First-principles data

- hexagonal TaSi2(0001) grown on orthorhombic BaSiO3(001): r²SCAN+rVV10 shortest distance across 1.90 Å, interface dipole 3.27 eV
- MnYS3 [Pnma]: r²SCAN states at the Fermi level per eV per atom of its element (Y 4d) 0.053, states at the Fermi level per eV per atom of its element (Mn 3d) 0.21, states at the Fermi level per eV per atom of its element (S 3p) 0.15
- Cu2CmO4 [I41/a]: r²SCAN hole mass (in the ab plane) 12 m_e, hole mass (along c) 4.7 m_e
- In4Mg5Li [P-1]: r²SCAN calculated band gap 0.00 eV
- V2BaF7 [P21/c]: r²SCAN+U magnetic moment 0.50 μB per atom
- SnIr2Ge [P-3m1], periodic 4/4 multilayer: r²SCAN density 13.36 g/cm³, mean distance to the nearest neighbour 2.614 Å, lattice constant a 3.839 Å, lattice constant c 22.43 Å, mean distance from Sn to its 6 nearest neighbours 2.657 Å, mean distance from Ge to its 6 nearest neighbours 2.589 Å
- amorphous Si95Y5 oxynitride with 91% N: r²SCAN+rVV10 (remark: a learned potential made the glass) density 3.189 g/cm³, Young's modulus 236.889 GPa, mean coordination of the cations 4.139, mean bond length 1.784 Å, formation energy -1.258 eV/atom
- orthorhombic Ag2BaSnSe4(010) on a cubic GaAs(111)B substrate: r²SCAN+rVV10 with HSE06 band edges valence offset (film less substrate) 0.841 eV, conduction offset (film less substrate) 0.408 eV
- Ga2AlPSb2 [P1], neutral Al-on-Ga antisite (site 2 of 4), 36-atom cell: M06-SX calculated widest gap near the Fermi level 0.986 eV, calculated gap between filled and empty levels 0.986 eV
- cubic KCl(100) grown on SiC(100) [F-43m]: r²SCAN+rVV10 work of separation 0.271 J/m², shortest distance across 2.34 Å, interface dipole -3.54 eV
- ScBiSe [I4/mmm]: r²SCAN lowest optical phonon at the zone centre (negative if imaginary) -27.67 cm⁻¹
- Fr2ThBr6 [Fm-3m]: r²SCAN+rVV10 nearest neighbours (Th–Br) 2.83 Å, nearest neighbours (Fr–Br) 3.96 Å